{"compound": "Cs₂RbAsF₆", "space_group": "Fm-3m, no. 225", "method": "DFT-HSE06", "onset of strong absorption (10 per μm) [eV]": 5.863, "reflectance at 589 nm [%]": 4.635, "refractive index at 589 nm": 1.549, "extinction coefficient at 589 nm": 0.000, "refractive index at 193 nm": 2.118, "extinction coefficient at 193 nm": 0.599}
{"compound": "ordered CaSe₀.₂S₀.₈", "space_group": "C2/m, no. 12", "system": "at 600 kelvin", "method": "DFT-r2SCAN", "cubic forces at classical thermal displacements percent of harmonic": 24, "four phonon percent of heat carrying phonons scattering": 16, "tunnelling percent of conductivity": 8}
{"compound": "Ga-Al compound Ga₈Al", "space_group": "P-1, no. 2", "method": "DFT-r2SCAN", "elastic constant (C45) [GPa]": -5.2, "elastic constant (C46) [GPa]": -4.6, "elastic constant (C56) [GPa]": 2.9}
{"compound": "barium palladium copper germanide (BaPdCuGe₂)", "space_group": "I-4m2, no. 119", "method": "DFT-r2SCAN", "electrons per atom (filled shells, Ba 5p)": 6.0, "band centre from the Fermi level (filled shells, Ba 5p) [eV]": -13.34, "electrons per atom (filled shells, Pd 4d)": 9.3, "band centre from the Fermi level (filled shells, Pd 4d) [eV]": -3.43, "electrons per atom (filled shells, Cu 3d)": 9.7, "band centre from the Fermi level (filled shells, Cu 3d) [eV]": -3.15}